Q: What does PBEsol give for WMoN2 [P-3m1, no. 164]?
A: The unit-cell volume is 39.73 Å³ and the number of formula units Z is 1.

Task: estimate the HSE06+D3 result for MgSn2O3 [Pmmn, no. 59].
Answer: unit cell volume 207.8 Å³, number of atoms in the cell 12 and volume per atom 17.32 Å³

Q: What does r2SCAN+rVV10 give for K2AgSb [R3m, no. 160]?
A: The unit cell volume (hexagonal axes) is 367.2 Å³ and the number of formula units Z is 3.

Q: What does PBEsol give for Na3Mn2BiO6 [C2, no. 5]?
A: The cell volume (24 atoms) is 292.6 Å³.